Computed values

CaY2GeC [P4/mmm] by HSE06 -> theoretical energy band gap 0.00 eV
AgHC2O2 [P21/c] by r²SCAN+rVV10 -> theoretical energy band gap 1.76 eV